Computed values

## Sr2In3Sn2 (C2/m)
r2SCAN results
L*: 84
CIE 1976 a* coordinate: -1
CIE 1976 b* coordinate: 3
C* (CIELAB color): 4

## defect pyrochlore PbTcO3
r2SCAN results
L*: 51
CIE 1976 a* coordinate: 5
CIE 1976 b* coordinate: -13
C* (CIELAB color): 14

## Pt5Cu6Au (Cmmm, No. 65)
r2SCAN results
L*: 81
CIE 1976 a* coordinate: 5
CIE 1976 b* coordinate: 2
C* (CIELAB color): 5

## YbNi2Ge (P6_3/mmc, No. 194)
r2SCAN results
L*: 76
CIE 1976 a* coordinate: 4
CIE 1976 b* coordinate: 7
C* (CIELAB color): 8